First-principles data

We ran r²SCAN+rVV10 on tolovkite (IrSbS) (space group P2<sub>1</sub>3) and found that its total magnetic moment is 0.00 μB/formula unit.